Simulation summary

HfCu2In (space group Fm-3m); PET-OMAD-S (machine-learned potential); lowest optical phonon at the zone centre (negative if imaginary) 133.6 cm⁻¹; mean linear thermal expansion coefficient at 300 K 13.96 10⁻⁶/K; mean Grüneisen parameter at 300 K 2.077; heat capacity at constant pressure at 300 K 98.88 J/(mol K); entropy at 298.15 K 156.28 J/(mol K)